Calculated properties

r²SCAN+rVV10 gives amorphous Si54B40Li6 oxide (remark: a learned potential made the glass) a mean Born charge of B of 2.26 e, a mean Born charge of Li of 1.07 e, a mean Born charge of O of -1.59 e and a mean Born charge of Si of 3.24 e.
r²SCAN+rVV10 predicts that amorphous Si75B25 oxynitride with 47% N (remark: a learned potential made the glass) has a mean Born charge of B of 2.03 e, a mean Born charge of N of -2.08 e, a mean Born charge of O of -1.76 e and a mean Born charge of Si of 3.21 e.